DFT results

| formula | space group | theory | absorption cross section per unit volume of a small sphere in water from 400 to 700 nm [μm²/μm³] | absorption cross section per unit volume of a small sphere in water from 700 to 1350 nm [μm²/μm³] |
|---|---|---|---|---|
| CuAgGa | P4/nmm | DFT (r2SCAN) | 16 | 3.4 |
| Au2Pd3Hf | Cmmm, no. 65 | DFT (r2SCAN) | 12 | 4.5 |
| FeRhPt | Cmcm | DFT (r2SCAN) | 9.7 | 2.9 |
| CoCuP | P4/nmm | DFT (r2SCAN) | 19 | 5.8 |
| Ba2CaTe2 | P4/mbm | r²SCAN+rVV10 | 11 | 8.7 |
| Au2Cu | C2/m, no. 12 | DFT (r2SCAN) | 30 | 1.5 |
| Al9Sr5 | R-3m, no. 166 | DFT (r2SCAN) | 15 | 5.7 |
| Ag5TeO6 | C2/m | DFT (r2SCAN) | 10 | 14 |